Calculated properties

MnHfS<sub>3</sub>O<sub>12</sub> (R3c)
functional: r2SCAN+U
phonon cutoff frequency: 1347 1/cm
arithmetic mean of the phonon frequencies: 501 1/cm
Debye temperature from the mean phonon frequency: 961 K
width of the widest forbidden frequency range between phonon bands: 303 1/cm
zero-point energy (ZPE): 93.1 meV per atom
specific heat at constant volume at 298 K: 0.525 kJ/(kg K)

Li2TaNbO4 (P-6m2)
functional: DFT (r2SCAN)
phonon cutoff frequency: 731 1/cm
zone-center wavenumber ν<sub>LO</sub> of the highest longitudinal mode: 731 1/cm
arithmetic mean of the phonon frequencies: 384 1/cm
Debye temperature from the mean phonon frequency: 736 K
width of the widest forbidden frequency range between phonon bands: 0 1/cm
zero-point energy (ZPE): 71.4 meV per atom

K6MnSe4 (P63mc)
functional: r2SCAN+rVV10
phonon cutoff frequency: 220 1/cm
zone-center wavenumber ν<sub>LO</sub> of the highest longitudinal mode: 220 1/cm
arithmetic mean of the phonon frequencies: 116 1/cm
Debye temperature from the mean phonon frequency: 222 K
width of the widest forbidden frequency range between phonon bands: 13 1/cm
zero-point energy (ZPE): 21.5 meV per atom

KNO<sub>3</sub> (R3m)
functional: DFT (r2SCAN)
phonon cutoff frequency: 1465 1/cm
zone-center wavenumber ν<sub>LO</sub> of the highest longitudinal mode: 1465 1/cm
arithmetic mean of the phonon frequencies: 481 1/cm
Debye temperature from the mean phonon frequency: 923 K
width of the widest forbidden frequency range between phonon bands: 519 1/cm
zero-point energy (ZPE): 89.5 meV per atom

hexagonal W<sub>2</sub>N<sub>3</sub>
functional: r2SCAN+rVV10
remark: has imaginary modes
phonon cutoff frequency: 713 1/cm

BaMo<sub>2</sub>O<sub>16</sub>P<sub>4</sub> (P2<sub>1</sub>/c)
functional: r2SCAN+U
phonon cutoff frequency: 1294 1/cm
zone-center wavenumber ν<sub>LO</sub> of the highest longitudinal mode: 1293 1/cm
arithmetic mean of the phonon frequencies: 493 1/cm
Debye temperature from the mean phonon frequency: 945 K
width of the widest forbidden frequency range between phonon bands: 170 1/cm
zero-point energy (ZPE): 91.6 meV per atom

Zn<sub>7</sub>Mo (Fm-3m)
functional: DFT (r2SCAN)
phonon cutoff frequency: 244 1/cm
arithmetic mean of the phonon frequencies: 142 1/cm
Debye temperature from the mean phonon frequency: 272 K
width of the widest forbidden frequency range between phonon bands: 0 1/cm
zero-point energy (ZPE): 26.3 meV per atom
specific heat at constant volume at 298 K: 0.345 kJ/(kg K)

Be<sub>12</sub>Cr (I4/mmm)
functional: DFT (r2SCAN)
phonon cutoff frequency: 906 1/cm
arithmetic mean of the phonon frequencies: 501 1/cm
Debye temperature from the mean phonon frequency: 961 K
width of the widest forbidden frequency range between phonon bands: 0 1/cm
zero-point energy (ZPE): 93.1 meV per atom
specific heat at constant volume at 298 K: 1.27 kJ/(kg K)

Ir<sub>4</sub>Ge<sub>5</sub> (P-4c2)
functional: DFT (r2SCAN)
remark: has imaginary modes; may be too low, without LO-TO splitting
phonon cutoff frequency: 319 1/cm

BaMnPO<sub>4</sub>F<sub>2</sub> (P2<sub>1</sub>/c)
functional: r2SCAN+U
phonon cutoff frequency: 1123 1/cm
arithmetic mean of the phonon frequencies: 395 1/cm
Debye temperature from the mean phonon frequency: 758 K
width of the widest forbidden frequency range between phonon bands: 294 1/cm
zero-point energy (ZPE): 73.5 meV per atom
specific heat at constant volume at 298 K: 0.506 kJ/(kg K)

SmRbP<sub>4</sub>O<sub>12</sub> (C2/c)
functional: DFT (r2SCAN)
phonon cutoff frequency: 1353 1/cm
arithmetic mean of the phonon frequencies: 504 1/cm
Debye temperature from the mean phonon frequency: 967 K
width of the widest forbidden frequency range between phonon bands: 101 1/cm
zero-point energy (ZPE): 93.7 meV per atom
specific heat at constant volume at 298 K: 0.525 kJ/(kg K)

Ba4O3 (P-43m)
functional: r2SCAN+rVV10
phonon cutoff frequency: 354 1/cm
zone-center wavenumber ν<sub>LO</sub> of the highest longitudinal mode: 351 1/cm
arithmetic mean of the phonon frequencies: 163 1/cm
Debye temperature from the mean phonon frequency: 312 K
width of the widest forbidden frequency range between phonon bands: 64 1/cm
zero-point energy (ZPE): 30.2 meV per atom

VCrO<sub>5</sub> (Pnma)
functional: r2SCAN+U
phonon cutoff frequency: 1023 1/cm
arithmetic mean of the phonon frequencies: 421 1/cm
Debye temperature from the mean phonon frequency: 808 K
width of the widest forbidden frequency range between phonon bands: 357 1/cm
zero-point energy (ZPE): 78.4 meV per atom
specific heat at constant volume at 298 K: 0.678 kJ/(kg K)

chalcopyrite NaPN<sub>2</sub>
functional: DFT (r2SCAN)
phonon cutoff frequency: 1202 1/cm
zone-center wavenumber ν<sub>LO</sub> of the highest longitudinal mode: 1202 1/cm
arithmetic mean of the phonon frequencies: 513 1/cm
Debye temperature from the mean phonon frequency: 984 K
width of the widest forbidden frequency range between phonon bands: 160 1/cm
zero-point energy (ZPE): 95.4 meV per atom

TiIn<sub>2</sub>O<sub>5</sub> (Pnma)
functional: DFT (r2SCAN)
phonon cutoff frequency: 909 1/cm
zone-center wavenumber ν<sub>LO</sub> of the highest longitudinal mode: 847 1/cm
arithmetic mean of the phonon frequencies: 349 1/cm
Debye temperature from the mean phonon frequency: 669 K
width of the widest forbidden frequency range between phonon bands: 0 1/cm
zero-point energy (ZPE): 64.9 meV per atom

PtNa<sub>2</sub>TeO<sub>6</sub> (P-31c)
functional: DFT (r2SCAN)
phonon cutoff frequency: 670 1/cm
zone-center wavenumber ν<sub>LO</sub> of the highest longitudinal mode: 669 1/cm
arithmetic mean of the phonon frequencies: 369 1/cm
Debye temperature from the mean phonon frequency: 708 K
width of the widest forbidden frequency range between phonon bands: 129 1/cm
zero-point energy (ZPE): 68.6 meV per atom